Calculated properties

monoclinic C<sub>5</sub>H<sub>2</sub>BrI<sub>2</sub>N (P2<sub>1</sub>/c, No. 14) by LDA → unit-cell volume 742.2 Å³, number of atoms in the cell 44